Na8Se3S in Pm-3m by PET-OMAD-S (machine-learned potential) → unit cell volume 302.8 Å³, number of formula units Z 1
Sn3SSe2 in Cmmm by DFT (PBEsol) → unit cell volume (Z = 4) 613.3 Å³
Ru4AgPt3Al8 in I4/mmm by PET-OMat-S (machine-learned potential) → unit cell volume 451.0 Å³, number of atoms in the cell 32
V3FeMn2Ge2N2 in Fmm2 by DFT (PBEsol) (remark: doubtful) → unit cell volume (Z = 4) 445.7 Å³
Cu2AlBr6 in Ibam by r2SCAN+rVV10 → unit cell volume 1036 Å³, number of atoms in the cell 36
TaSbO5 in C2/c by r2SCAN meta-GGA → unit cell volume 340.5 Å³, number of formula units Z 4
MgRhSeCl3 in P2_1/m by r2SCAN+rVV10 → unit cell volume (Z = 2) 256.0 Å³
FeRh2Sb in I4/mmm by r2SCAN meta-GGA → unit cell volume 118.9 Å³, number of atoms in the cell 8
rutile HfO2 in P42/mnm by PBE+U+D3(BJ) → unit cell volume 76.14 Å³, number of atoms in the cell 6
Ba2TiTaO6 in Fm-3m by r2SCAN meta-GGA → unit cell volume (Z = 4) 531.4 Å³
Zr2Co2Ni in Immm by r2SCAN meta-GGA → unit cell volume 149.0 Å³, number of formula units Z 2
FeInF6 in R-3 by r2SCAN+rVV10 (remark: not the ground state) → unit cell volume (hexagonal axes, 24 atoms) 309.3 Å³, volume per atom 12.89 Å³
Na2SrSe2 in P-3m1 by HSE06 hybrid DFT → unit cell volume (Z = 1) 139.1 Å³
Zr2CSe MAX phase by r2SCAN meta-GGA → unit cell volume 132.0 Å³, number of formula units Z 2, volume per atom 16.50 Å³
InAlCl6 in C2 by BEEF-vdW → unit cell volume 424.3 Å³, number of formula units Z 2, volume per atom 26.52 Å³
BaPdZn3 in Pm-3m by DFT (PBEsol) → unit cell volume 114.1 Å³, number of atoms in the cell 5
Mg3Se2S in Cm by SCAN+rVV10 → unit cell volume (12 atoms) 295.8 Å³
Rb4Tl3In3 in Imm2 by r2SCAN+rVV10 → unit cell volume 747.4 Å³, number of formula units Z 2
Ca5Si2N6 in C2/m by r2SCAN meta-GGA → unit cell volume (26 atoms) 370.2 Å³
NaBaBi in P-62m by SevenNet-0 (machine-learned potential) → unit cell volume 345.0 Å³, number of formula units Z 3, volume per atom 38.33 Å³
LiZnSeH in R-3m by PBEsol+D3(BJ) (remark: doubtful: it relaxed to a cell whose proportions differ from the given one's by over 8%) → unit cell volume (hexagonal axes, Z = 6) 350.1 Å³
C4H18Cl4CoN8O4 in P2_1/c by r2SCAN+rVV10 → unit cell volume (78 atoms) 772.2 Å³, volume per atom 9.900 Å³
MgLaNi2Bi2 in P-3m1 by DFT-LDA → unit cell volume (6 atoms) 123.0 Å³
Ta5Ga2C3 in R-3m by r2SCAN meta-GGA → unit cell volume (hexagonal axes, Z = 3) 405.6 Å³